{"compound": "orthorhombic SrAcAl₃O₇", "space_group": "Cmm2", "system": "300 K", "method": "r2SCAN", "lattice thermal conductivity within one 100 nm grain (a) [W/(m K)]": 2.6, "lattice thermal conductivity within one 100 nm grain (b) [W/(m K)]": 3.0, "lattice thermal conductivity within one 100 nm grain (c) [W/(m K)]": 2.0}